Calculated properties

According to DFT (LDA), RbKZnSn (space group P2$_1$/m) has a lowest optical phonon frequency at Γ (imaginary shown as negative) of 47.44 1/cm.
At the r²SCAN+rVV10 level, Cu$_4$SnTe$_4$ (space group P1) shows a magnetic moment of 0.00 μ_B/atom.
According to DFT-r2SCAN, the (210) surface of Fe9Co7 (space group Pm-3m) has an E$_{surf}$ of 2.94 J m-2.
According to DFT-r2SCAN, Na$_3$LiZnTeO$_6$ (space group C2) has a volume of 10.9 Å³/atom.
According to DFT-r2SCAN, the (11-1) surface of PdAuF4 (space group C2/c) (ending in F over Au) has a work function φ of 7.26 eV.
At the DFT-r2SCAN level, Sr$_3$Ir$_2$O$_9$ (space group R$\bar{3}$c) shows a mean Sr Bader volume of 16.2 Å^3, a mean Ir Bader volume of 10.6 Å^3 and a mean O Bader volume of 12.5 Å^3.
According to DFT-r2SCAN, AgRuF$_6$(10$\bar{1}$4) (space group R$\bar{3}$) (terminated by F over F) has a local magnetic moment of the topmost Ru atoms of 1.56 Bohr magnetons.
According to r²SCAN+rVV10 shifted to the HSE06 gap, C$_2$H$_7$BaO$_8$P (space group P2$_1$/c) has a threshold energy for direct absorption of 1 per micrometer of 6.90 eV, a calculated absorption onset relative to the band gap of 0.10 eV, a threshold energy for direct absorption of 10 per micrometer of 6.92 eV, an α$_{dir}$(589 nm) of 0.00 per μm and a maximum theoretical PV efficiency for a 0.5-micrometer-thick absorber (direct absorption only) of 0.0 %.
At the DFT-r2SCAN level, LaNiAl$_6$ (space group P4/mmm) shows an electron population outside the atomic regions per formula unit of 0.58.
According to DFT-r2SCAN, TaRh$_2$Cu (space group Fm$\bar{3}$m) has a σ$_{abs}$/V for a small spherical nanoparticle in water at λ = 400–700 nm of 9.6 μm²/μm³ and a σ$_{abs}$/V for a small spherical nanoparticle in water at λ = 700–1350 nm of 4.0 μm²/μm³.
According to r²SCAN+U+rVV10, CsCoScCl$_6$ (space group C2) has a V$_{zz}$ at the Cs nucleus of -7.83 ×10²¹ V/m², a (V$_{xx}$ − V$_{yy}$)/V$_{zz}$ at the Cs site of 0.00, a modulus of the cesium nuclear quadrupole coupling e²Qq/h of 0.649 MHz, a highest zero-field quadrupole resonance frequency of the Cs nuclei of 0.139 MHz, a V$_{zz}$ at the Co nucleus of 8.20 ×10²¹ V/m² and a (V$_{xx}$ − V$_{yy}$)/V$_{zz}$ at the Co site of 0.19.
At the r²SCAN with HSE06 band edges level, C on O's site in MgO (space group Fm-3m) (in the growth that favours it most) shows a formation energy with the Fermi level at midgap of 4.03 eV.
At the r²SCAN's bands fitted to HSE06's (with spin-orbit coupling) level, LaScTe$_3$ (space group Pnma) (temperature: 600, bands: hse06, carriers: electrons, doping: 19) shows a bandgap of the input band structure (HSE06 with SOC) of 1.17 eV.
At the DFT-r2SCAN level, KBa$_2$ReN$_4$ (space group P2$_1$) shows an elastic tensor component C$_{46}$ of -3.0 GPa.
According to r²SCAN+rVV10, C$_7$H$_{17}$Cl$_3$NOTa (space group P$\bar{1}$) has a formation energy of -0.48 eV per atom.
According to rVV10, Ag$_2$ZrCl$_6$ (space group R$\bar{3}$) has a G$_{VRH}$ of 6.45 GPa, an E$_{VRH}$ of 17.74 GPa, a stiffness matrix element C11 of 33.19 GPa, a stiffness matrix element C12 of 22.54 GPa and a stiffness matrix element C13 of 16.97 GPa.
According to r²SCAN+D4, GeAs2 (space group Pbam) has a ρ$_{calc}$ of 5.09 g/cm³ and a formation energy with respect to competing phases of -23 meV per atom.
According to DFT-PBEsol, SrPdTe (space group P$\bar{6}$m2) (remark: doubtful) has a bulk resistivity at room temperature of 71.1 uOhm cm.
According to r²SCAN + spin-orbit coupling, ZnVAsO6 (space group P-31c) has a ratio of electrical conductivity to relaxation time at 900 K without doping of 0.00070 ×10¹⁸ per Ω m s.
At the DFT-HSE06 level, CuAsTe (space group C2/m) shows a calculated band gap including spin-orbit coupling of 0.00 eV.
At the r²SCAN+rVV10 level, SrPb$_5$Te$_6$ (space group C2/m) (ε$_{biax}$ = +1.5% in the (010) plane) shows a volume of 35.4 Å³/atom.
At the r²SCAN shifted to the HSE06 gap level, NaBa3Pu2O9 (space group Cm) shows a n(589 nm) at 31° from the a axis of 2.13, a b-axis refractive index at 589 nm of 2.13 and a refractive index (589 nm, 32° from c) of 2.24.
At the DFT-r2SCAN level, LuCoC$_2$ (space group Amm2) shows a bulk modulus of 189 GPa.
At the DFT-r2SCAN level, Cu$_2$RhGe (space group Fmmm) shows an imaginary part of the interband dielectric function at 3 eV of 14 and an imaginary part of the interband dielectric function at 5 eV of 8.9.
According to DFT-HSE06, Cd$_4$P$_2$I$_3$ (space group Pbca) (structure from r2SCAN with the rVV10 vdW correction) has a calculated minimum direct band gap of 2.39 eV.
According to DFT-r2SCAN, TbOF (space group R-3m) has an avg. Bader charge (Tb) of 2.25 e, an avg. Bader charge (O) of -1.41 e and an avg. Bader charge (F) of -0.84 e.
At the DFT-PBEsol level, the neutral nitrogen vacancy (VN) (next to 6 Ta) in Ta$_2$WN$_3$ (space group P$\bar{6}$m2) (cell size N$_{atoms}$ = 24) shows a N(E) within ~0.4 eV of E$_F$ of 0.345 states/eV per atom.
According to r²SCAN+rVV10, C4H5DyN2O7S (space group #14) has an avg. Bader charge (Dy) of 2.32 e, an avg. Bader charge (C) of 0.93 e, an avg. Bader charge (O) of -1.37 e, an avg. Bader charge (N) of -1.33 e, an avg. Bader charge (H) of 0.42 e and an avg. Bader charge (S) of 4.09 e.
According to DFT-HSE06, Ba$_7$CuFe$_6$F$_{34}$ (space group C2/m) has a magnitude of the largest Fe magnetic moment within atomic spheres of 4.10 Bohr magnetons, a magnitude of the largest Cu magnetic moment within atomic spheres of 0.81 Bohr magnetons and a magnitude of the largest F magnetic moment within atomic spheres of 0.10 Bohr magnetons.
According to DFT-PBEsol, Nb$_2$V$_3$Fe (space group R$\bar{3}$m) (ε$_{biax}$ = +3% in the (0001) plane) has a lowest optical phonon frequency at Γ (imaginary shown as negative) of 120.8 1/cm.
According to DFT-HSE06, oxygen-site nitrogen adjacent to aluminum-site gallium (NO–GaAl) in theta-alumina (remark: shallow levels aren't counted) has a maximum stable charge of 3 e and a min. stable charge state of -1 e.
According to r²SCAN with HSE06 band edges, Mg vacancy in AgMg2GaS4 (space group I-42m) has an unpaired-spin count for q = +2 of 0.00, an unpaired-spin count for q = 0 of 2, an unpaired-spin count for q = -1 of 1 and an unpaired-spin count for q = -2 of 0.00.